Computed values

We ran HSE on the S_O–Sc_Hf center in monoclinic hafnia in P2_1/c, No. 14 (remark: the host may rearrange around S_O–Sc_Hf(+7); S_O–Sc_Hf(+7) may not be converged; S_O–Sc_Hf(+5) may not be converged; a level of S_O–Sc_Hf may be missing) and found that its (7+/5+) level relative to the valence band maximum is 0.58 eV and its (7+/5+) level's depth below the conduction band minimum is 5.11 eV.
When niobium tetrachloride in C2/m, No. 12 (at 600 kelvin) is calculated with r2SCAN+rVV10, the phonon frequency at which cumulative κ_lat reaches 50% of the total is 52 cm⁻¹ and the phonon frequency at which cumulative κ_lat reaches 90% of the total is 187 cm⁻¹.
We ran r²SCAN on Ba3Ru2TaO9 in P6_3/mmc, No. 194 (remark: has imaginary modes; without LO-TO splitting) and found that its highest-frequency Γ mode without LO–TO splitting is 799 cm⁻¹.
When ScCoPdSn in F-43m, No. 216 is calculated with r²SCAN, the avg. Bader vol. (Sc) is 10.5 Å^3, the avg. Bader vol. (Co) is 15.6 Å^3, the avg. Bader vol. (Pd) is 20.2 Å^3 and the avg. Bader vol. (Sn) is 20.0 Å^3.
We ran HSE on beta-FeMoO4 in C2/m and found that its calculated energy band gap is 2.28 eV.
When the point defect Vac_O in Sr4Bi2O9 in P2_1/c, No. 14 (Wyckoff 4e, x = 0.09, y = 0.21, z = 0.55, equilibrated with the competing phases the compound would decompose into) is calculated with r2SCAN with HSE06 band edges, the formation energy in the +2 charge state with the Fermi level at the valence band maximum is -2.52 eV.
When DyUSe4 in C2/m, No. 12 is calculated with r2SCAN+rVV10 shifted to the HSE06 gap, the principal refractive index at 589 nm (4° from a) is 2.96, the refractive index nb at 589 nm is 3.48 and the 589 nm index of refraction with vibration direction nearly normal to (001) is 3.72.
When BaMn2P2 in I4/mmm, No. 139 is calculated with rev-vdW-DF2, the bulk modulus B0 is 91 GPa.
We ran r2SCAN+rVV10 on FrAlTe2 in C2/c and found that its aluminum 3p occupation number per atom is 1.9, its tellurium 5s occupation number per atom is 1.7, its centroid of the occupied Te 5s PDOS (E_VBM = 0) is -10.24 eV, its tellurium 5p occupation number per atom is 4.7 and its centroid of the occupied Te 5p PDOS (E_VBM = 0) is -1.60 eV.
We ran r2SCAN+rVV10 on C14H20FNOS in P21 and found that its electric field gradient (EFG) Vzz at fluorine nuclei is 27.3 ×10²¹ V/m² and its EFG asymmetry parameter η at the F site is 0.17.
We ran r²SCAN on SrNiPt2Ga4 in R-3m, No. 166 and found that its Drude plasma frequency is 5.10 eV, its rms band velocity at the Fermi level is 7.62 ×10⁵ m/s, its interconnect figure of merit ρλ is 15.7 ×10⁻¹⁶ Ω m², its lowest plasma frequency ωp is 2.50 eV, its ħω_p (max) is 6.00 eV and its electrical resistivity times electron mean free path (ρ·λ) for transport along the best axis is 11.6 ×10⁻¹⁶ Ω m².
We ran r²SCAN on the point defect N_O (6-fold site) in 6H-perovskite Ba3LaRu2O9 (1 in every 18 substituted) and found that its a is 5.961 Å, its cell parameter along the c axis is 15.08 Å, its average distance from the dopant site to its 2 nearest neighbors is 1.908 Å and its atomic volume change ΔΩ/Ω0 is 1.112 %.
When the point defect Sb_Ge in GST124 in R3m, No. 160 is calculated with HSE, the (+/0) level relative to the valence band maximum is 0.40 eV and the (+/0) level's depth below the conduction band minimum is 0.00 eV.
We ran r2SCAN+rVV10 on C4H6O7Sr in P21 and found that its stiffness matrix element C44 is 14.6 GPa, its stiffness matrix element C55 is 24.6 GPa, its stiffness matrix element C66 is 10.3 GPa, its stiffness matrix element C15 is -1.6 GPa, its stiffness matrix element C25 is 0.5 GPa and its stiffness matrix element C35 is 7.5 GPa.
When (SF3)(BF4) in P213 (no spin) is calculated with r2SCAN+rVV10, the calculated lowest direct bandgap is 6.35 eV.
When Ti2NbSi2 in P4/mbm is calculated with GGA-PBEsol, the elastic stiffness constant C33 is 235.3 GPa, the elastic stiffness constant C44 is 125.2 GPa, the Hill-averaged Poisson ratio is 0.227, the polycrystalline longitudinal sound velocity is 7.716 km/s, the polycrystalline transverse sound velocity is 4.587 km/s and the elastic Debye temperature θD is 612.7 K.
When the point defect Cl_O (2-fold site) in NaCdVO4 in Cmcm, No. 63 (1 in every 16 substituted) is calculated with GGA-PBEsol, the total magnetization of the cell is 1 μB.
We ran r2SCAN+rVV10 on La4O4S3 in Amm2, No. 38 and found that its hydrogenic donor binding energy is 53.9 meV, its effective donor Bohr radius aD is 7.8 Å and its effective static dielectric constant seen by a point charge is 16.8.
When chalcopyrite cadmium tin arsenide (uniaxially strained by +1% along [110]) is calculated with GGA-PBEsol, the cell volume per atom is 28.1 Å3/atom.
When Ca2LaMg in P4mm, No. 99 is calculated with r²SCAN, the Drude plasma frequency is 2.21 eV, the rms band velocity at the Fermi level is 2.86 ×10⁵ m/s, the interconnect figure of merit ρλ is 32.8 ×10⁻¹⁶ Ω m², the lowest plasma frequency ωp is 1.31 eV, the ħω_p (max) is 2.54 eV and the electrical resistivity times electron mean free path (ρ·λ) for transport along the best axis is 26.1 ×10⁻¹⁶ Ω m².
When AuGaSe2 in I-42m, No. 121 is calculated with r2SCAN+rVV10, the constant-volume specific heat (Cv, 298 K) is 0.224 kJ/(kg K).
We ran GGA-PBEsol on Lu6In2N in Fm-3m, No. 225 and found that its Hill-averaged Poisson ratio is 0.235, its polycrystalline longitudinal sound velocity is 3.586 km/s, its polycrystalline transverse sound velocity is 2.111 km/s and its elastic Debye temperature θD is 247.0 K.
When hole-type charge carriers in MgZnSe2 in Pmn2_1, No. 31 is calculated with r2SCAN+SOC, the highest power factor normalised by the relaxation time at 300 K is 8.9 ×10¹⁰ W/(m K² s), the highest power factor normalised by the relaxation time at 600 K is 23 ×10¹⁰ W/(m K² s) and the highest power factor normalised by the relaxation time at 900 K is 43 ×10¹⁰ W/(m K² s).
When Lu3Pd5 in Cmcm, No. 63 is calculated with r²SCAN, the width of the hyperbolic region is 0.00 eV and the average interband ε₂ between 800 and 2500 nm is 34.